Computed values

We ran r²SCAN on Al2SbO6 in P42/mnm and found that its V_zz at the Al nucleus is -0.58 ×10²¹ V/m², its Al quadrupolar asymmetry parameter η_Q is 0.28, its magnitude of the Al quadrupole coupling constant is 2.04 MHz, its highest nuclear quadrupole resonance frequency of aluminum is 0.604 MHz, its V_zz at the Sb nucleus is 4.25 ×10²¹ V/m² and its Sb quadrupolar asymmetry parameter η_Q is 0.45. When Y6AgIn2 in P42/mnm is calculated with r²SCAN, the V_zz at the Ag nucleus is -2.03 ×10²¹ V/m², the Ag quadrupolar asymmetry parameter η_Q is 0.46, the V_zz at the In nucleus is -2.93 ×10²¹ V/m², the In quadrupolar asymmetry parameter η_Q is 0.71, the magnitude of the In quadrupole coupling constant is 54.8 MHz and the highest nuclear quadrupole resonance frequency of indium is 8.74 MHz. We ran r²SCAN on Y6RhZn in I4/mmm and found that its V_zz at the Rh nucleus is 3.38 ×10²¹ V/m², its Rh quadrupolar asymmetry parameter η_Q is 0.14, its V_zz at the Zn nucleus is -1.85 ×10²¹ V/m², its Zn quadrupolar asymmetry parameter η_Q is 0.12, its magnitude of the Zn quadrupole coupling constant is 5.46 MHz and its highest nuclear quadrupole resonance frequency of zinc is 1.63 MHz. We ran r²SCAN on KUO2S in P4mm and found that its V_zz at the K nucleus is 3.12 ×10²¹ V/m², its K quadrupolar asymmetry parameter η_Q is 0.00, its magnitude of the K quadrupole coupling constant is 4.54 MHz, its highest nuclear quadrupole resonance frequency of potassium is 2.27 MHz, its V_zz at the O nucleus is -2.24 ×10²¹ V/m² and its O quadrupolar asymmetry parameter η_Q is 0.61. When SrMg2P2 in P-3m1 is calculated with r²SCAN, the V_zz at the Sr nucleus is -1.25 ×10²¹ V/m², the Sr quadrupolar asymmetry parameter η_Q is 0.00, the magnitude of the Sr quadrupole coupling constant is 9.23 MHz, the highest nuclear quadrupole resonance frequency of strontium is 1.54 MHz, the V_zz at the Mg nucleus is 0.23 ×10²¹ V/m² and the Mg quadrupolar asymmetry parameter η_Q is 0.00. When Sc5CSe5 in C2/m is calculated with r²SCAN, the V_zz at the C nucleus is 1.67 ×10²¹ V/m² and the C quadrupolar asymmetry parameter η_Q is 0.19. When Rb3Ag2HgCl9 in P-3m1 is calculated with r2SCAN+rVV10, the V_zz at the Ag nucleus is -0.02 ×10²¹ V/m². We ran r2SCAN+rVV10 on TlCuTe in P-6m2 and found that its V_zz at the Tl nucleus is -2.03 ×10²¹ V/m², its Tl quadrupolar asymmetry parameter η_Q is 0.00, its V_zz at the Cu nucleus is 7.96 ×10²¹ V/m², its Cu quadrupolar asymmetry parameter η_Q is 0.00, its magnitude of the Cu quadrupole coupling constant is 42.3 MHz and its highest nuclear quadrupole resonance frequency of copper is 21.2 MHz. We ran r²SCAN on Sc2PtGa8 in P4/mmm and found that its V_zz at the Sc nucleus is -0.28 ×10²¹ V/m², its Sc quadrupolar asymmetry parameter η_Q is 0.00, its magnitude of the Sc quadrupole coupling constant is 1.48 MHz and its highest nuclear quadrupole resonance frequency of scandium is 0.318 MHz. We ran r²SCAN on CaSnO3 in R-3c and found that its V_zz at the Ca nucleus is 4.61 ×10²¹ V/m², its Ca quadrupolar asymmetry parameter η_Q is 0.00, its magnitude of the Ca quadrupole coupling constant is 4.55 MHz, its highest nuclear quadrupole resonance frequency of calcium is 0.975 MHz, its V_zz at the Sn nucleus is 1.95 ×10²¹ V/m² and its Sn quadrupolar asymmetry parameter η_Q is 0.00. We ran r2SCAN+rVV10 on Cs2AgCuCl4 in Fddd and found that its V_zz at the Cu nucleus is 1.57 ×10²¹ V/m², its Cu quadrupolar asymmetry parameter η_Q is 0.40, its magnitude of the Cu quadrupole coupling constant is 8.37 MHz, its highest nuclear quadrupole resonance frequency of copper is 4.29 MHz, its V_zz at the Cl nucleus is 6.51 ×10²¹ V/m² and its Cl quadrupolar asymmetry parameter η_Q is 0.98. We ran r²SCAN on Mg6Rh2Ir in P-3m1 and found that its V_zz at the Rh nucleus is -1.66 ×10²¹ V/m² and its Rh quadrupolar asymmetry parameter η_Q is 0.00. We ran r2SCAN+U on AgCuPO4 in I-4 and found that its V_zz at the Ag nucleus is 13.0 ×10²¹ V/m², its Ag quadrupolar asymmetry parameter η_Q is 0.00, its V_zz at the Cu nucleus is -17.2 ×10²¹ V/m², its Cu quadrupolar asymmetry parameter η_Q is 0.00, its magnitude of the Cu quadrupole coupling constant is 91.4 MHz and its highest nuclear quadrupole resonance frequency of copper is 45.7 MHz. We ran r²SCAN on Ca8Ir2Sn in C2 and found that its V_zz at the Sn nucleus is 9.80 ×10²¹ V/m² and its Sn quadrupolar asymmetry parameter η_Q is 0.72. When BaAuAl2 in Cmcm is calculated with r²SCAN, the V_zz at the Ba nucleus is 14.4 ×10²¹ V/m², the Ba quadrupolar asymmetry parameter η_Q is 0.71, the magnitude of the Ba quadrupole coupling constant is 82.2 MHz, the highest nuclear quadrupole resonance frequency of barium is 44.5 MHz, the V_zz at the Al nucleus is 1.93 ×10²¹ V/m² and the Al quadrupolar asymmetry parameter η_Q is 0.07. We ran r²SCAN on Hf5ZnSb3 in P63/mcm and found that its V_zz at the Zn nucleus is 0.45 ×10²¹ V/m², its Zn quadrupolar asymmetry parameter η_Q is 0.00, its magnitude of the Zn quadrupole coupling constant is 1.32 MHz, its highest nuclear quadrupole resonance frequency of zinc is 0.396 MHz, its V_zz at the Sb nucleus is -3.90 ×10²¹ V/m² and its Sb quadrupolar asymmetry parameter η_Q is 0.57.